compound & symmetry & theory & result \\
\hline
CdNa2Se2 & Ibam, no. 72 & r²SCAN+rVV10 & volume of the conventional unit cell 510.0 Å³; number of formula units Z 4; volume per atom 25.50 Å³ \\
PuLi3Se3 & R-3, no. 148 & r2SCAN meta-GGA & volume of the conventional unit cell (hexagonal axes, 42 atoms) 968.9 Å³; volume per atom 23.07 Å³ \\
Mg3Rh2CuIn3 & P-62m & DFT (PBEsol) & volume of the conventional unit cell 154.9 Å³; number of formula units Z 1 \\
Nb12RuBi3O36 & Pm, no. 6 & r2SCAN meta-GGA & volume of the conventional unit cell (52 atoms) 658.3 Å³; volume per atom 12.66 Å³ \\
Hf3B2C2 & R-3m & r2SCAN meta-GGA & volume of the conventional unit cell (hexagonal axes) 239.4 Å³; number of formula units Z 3; volume per atom 11.40 Å³ \\
B2 PdY & - & r2SCAN meta-GGA & volume of the conventional unit cell (2 atoms) 42.90 Å³; volume per atom 21.45 Å³ \\
TlAgSe2 & P3m1, no. 156 & MACE-MPA-0 (machine-learned potential) & volume of the conventional unit cell (Z = 1) 121.1 Å³ \\
AlGaIn2O4 & P-3m1, no. 164 & DFT (PBE) & volume of the conventional unit cell (8 atoms) 101.7 Å³ \\